tetragonal F6OSr4 (P4_2/nmc) / r2SCAN / formation energy per atom: -3.98 eV per atom
wurtzite aluminum arsenide (P6_3mc) / r²SCAN+rVV10 / formation energy per atom: -0.60 eV per atom [observed: AlAs (F-43m): formation enthalpy = -120 kJ/mol, or -0.6 eV/atom]
tetragonal Cu8Sc2TiZr (I4/mmm) / PET-OMat-S (machine-learned potential) / formation energy per atom: -0.19 eV per atom
orthorhombic BaS3Zn2 (Cmc2_1) / r2SCAN / formation energy per atom: -1.41 eV per atom
NbWTi2Te8 (Pmm2) / PET-OMat-S (machine-learned potential) (remark: doubtful: it includes the strain energy of another functional's geometry) / formation energy per atom: -0.42 eV per atom
tetragonal Ga3N8Sc5 (P4mm) / optB88-vdW (remark: doubtful: it includes the strain energy of another functional's geometry) / formation energy per atom: -1.38 eV per atom
Li3CuF6 (Pna21) / r2SCAN / formation energy per atom: -2.60 eV per atom
Sn2As2Se5 (P-3m1) / MACE-MPA-0+D3(BJ) (machine-learned potential) / formation energy per atom: -0.30 eV per atom
Sc2CdGa2 (P4/mbm) / SevenNet-l3i5 (machine-learned potential) / formation energy per atom: -0.53 eV per atom
tetragonal IrMn2RhSi2Ti2 (P-4m2) / r2SCAN / formation energy per atom: -0.73 eV per atom
CuPSe (Pmn21) / optB86b-vdW (remark: doubtful: it includes the strain energy of another functional's geometry) / formation energy per atom: -0.02 eV per atom
orthorhombic Ba3P4Ta (Pnma) / r²SCAN+rVV10 / formation energy per atom: -1.15 eV per atom